r²SCAN gives Cu4 Pt1 Y5 [#123] a formation enthalpy of -0.43 eV per atom. r2SCAN+U+rVV10 predicts that CrCl3 [C2/m] (at 600 K) has an intragrain lattice thermal conductivity along a for a grain size of 100 nm of 4.4 W/(m K), a phonon thermal conductivity in the b direction inside one 100 nm grain of 4.2 W/(m K) and a single-grain lattice thermal conductivity κ$_{l}$ (c axis, 100 nm grain) of 0.95 W/(m K). r2SCAN+U predicts that Nb1 O6 Sr2 W1 [#225] has a size of the spin moment per tungsten atom with spin-orbit interaction included of 1.22 Bohr magnetons. r2SCAN+U+rVV10 predicts that Cl6 Co1 K1 V1 [#5] has an average net Bader charge per K atom of 0.88 e, an average net Bader charge per Co atom of 1.28 e, an average net Bader charge per V atom of 1.79 e and an average net Bader charge per Cl atom of -0.66 e.